At the PET-OMAD-S (machine-learned potential) level, BaMg2As2 [C2/m] shows an average linear CTE at 300 K of 14.49 ppm/K, a mode-averaged Grüneisen parameter at T = 300 K of 1.369, a constant-pressure heat capacity at 300 K of 119.95 J/(mol K) and a standard entropy at 298.15 K of 175.15 J/(mol K).